First-principles data

MnFe₂SiN₄ (space group P222₁) / r²SCAN / conventional cell volume: 170.7 Å³ / number of formula units Z: 2
ordered PbTe₀.₅S₀.₅ (space group P4/mmm) / PET-OMAD-S (machine-learned potential) / conventional cell volume (4 atoms): 119.9 Å³ / volume per atom: 29.97 Å³
tetragonal Fe₃B (space group I-4) / r²SCAN / conventional cell volume (Z = 8): 316.2 Å³
PbSnCdSe₃ (space group C2) / r²SCAN / conventional cell volume: 320.6 Å³ / number of atoms in the cell: 12
PrDy₃CoS₇ (space group Cm) / PBE / conventional cell volume (Z = 2): 538.8 Å³
Ag3In2GaO6 (space group C2/m) / PBEsol / conventional cell volume (Z = 2): 327.9 Å³ / volume per atom: 13.66 Å³
hexagonal close-packed Lu / WC / conventional cell volume (2 atoms): 55.07 Å³
Y₂RuSi (space group Amm2) / MACE-MPA-0 (machine-learned potential) / conventional cell volume (8 atoms): 176.4 Å³
MnFeCo₃Ni₃ (space group Amm2) / PET-OMat-S (machine-learned potential) / conventional cell volume: 177.5 Å³ / number of formula units Z: 2
CaPtGaAl₂ (space group I4mm) / HSE06 / conventional cell volume (Z = 2): 193.6 Å³
MnGaGe (space group P4/nmm) / r²SCAN / conventional cell volume (6 atoms): 97.08 Å³ / volume per atom: 16.18 Å³
Zn₅Ga₁₂O₂N₁₄ (space group Imm2) / HSEsol / conventional cell volume (66 atoms): 852.1 Å³